We ran r2SCAN, with a core hole on monoclinic ordered Cs$_{0.5}$Li$_{0.5}$F (space group C2/c) (element: Cs) and found that its mean Cs 3d5/2 binding energy with a core hole is 721.92 eV and its range of the Cs 3d5/2 binding energies over the sites is 0.00 eV.